Computed values

At the PBEsol level, C16 FeZr₂ shows a net magnetic moment of 0.00 μB/formula unit.
At the r2SCAN level, trigonal Si₅Sn [P3̄m1, #164] shows a net magnetic moment of 0.00 μB/formula unit.
At the r2SCAN+rVV10 level, orthorhombic AtGdPo [Pmmn, #59] shows a net magnetic moment of 0.00 μB/formula unit.
According to PBE, Ca2TlGa [Fm-3m] has a net magnetic moment of 0.00 μB/formula unit.